1. Fe3Se (space group Pmmn): r2SCAN modulus of rigidity 27 GPa, E 68 GPa
2. Lu3FeSb (space group Pm-3m): optB88-vdW (remark: without LO-TO splitting) ω_max(Γ) 163 cm^-1
3. BaDy2MnO5 (space group Pnma), temperature: 600 K: r2SCAN+U cubic force at classical thermal amplitudes (% of harmonic) 20, four-phonon percentage of the total scattering rate of heat-carrying phonons 14, 100 × κC/(κP + κC) 34
4. CsS3F (space group R3m): LAK conduction-band effective mass 3.87 mₑ
5. Sm6MoO12 (space group R-3): HSE06 (remark: 4f levels left out) theoretical energy band gap 3.50 eV
6. La2Pd5Au12 (space group R-3m): r2SCAN absorptive part ε2 of the interband dielectric function averaged from 800 to 2500 nm 32
7. Sc3SeS2 (space group Immm), (011) surface, ending in Sc over S, Sc and S and, on the other side, ending in Se over Sc: r2SCAN mean specific surface energy 0.94 J/m^2, mean surface stress (fxx + fyy)/2 (tension positive) 1.2 N/m
8. Ca2Pd3Ge (space group R-3m): r2SCAN centroid of the Ca-projected phonon DOS 164 cm^-1, centroid of the Pd-projected phonon DOS 119 cm^-1, centroid of the Ge-projected phonon DOS 146 cm^-1
9. Nb/AlGaSb2(001) stack: r2SCAN with HSE06 band edges (remark: this method failed a lab check: a barrier's change between two contacts on one III–V crystal; this method failed a lab check: a barrier's change between two nitrides or other such compounds on Si or Ge) n-SBH 0.602 eV, p-SBH 0.246 eV
10. Ta3Ru4Cu (space group Pmmm), under uniaxial strain of +4.5% in the [001] direction, other dimensions fixed: PBEsol lowest zone-center optical phonon frequency (negative if imaginary) 75.20 cm^-1
11. Ag2BeGeS4 (space group I-4), self-trapped electron: r2SCAN (remark: no self-trapped carrier was found) EST 0.00 eV
12. ZnS (space group P3m1), S vacancy, site 1a at 0 0 0.34: DD-RSH-CAM transition level ε(2+/0) measured from the VBM 1.86 eV, transition level ε(2+/0) measured down from the CBM 2.24 eV, transition level ε(0/−) measured from the VBM 3.65 eV, transition level ε(0/−) measured down from the CBM 0.44 eV, transition level ε(−/2−) measured from the VBM 3.83 eV, transition level ε(−/2−) measured down from the CBM 0.26 eV